Calculations on Ca5Pt4Au in P4/mmm, No. 123 with r2SCAN yield an E_above_hull of 34 meV atom⁻¹, a cohesive energy of the solid of 4.58 eV per atom, a D(E_F) of 0.19 per eV per atom, a Sommerfeld parameter γ from the bare DOS at E_F of 4.5 mJ/(mol K²), a theoretical density of 9.15 g/cm^3 and a DFT+SOC formation energy of -0.864 eV per atom.
Calculations on Pd2CuGa in P4/mmm, No. 123 with r2SCAN yield an E_above_hull of 17 meV atom⁻¹, a cohesive energy of the solid of 4.21 eV per atom, a D(E_F) of 0.18 per eV per atom, a Sommerfeld parameter γ from the bare DOS at E_F of 1.72 mJ/(mol K²) and a theoretical density of 10.45 g/cm^3.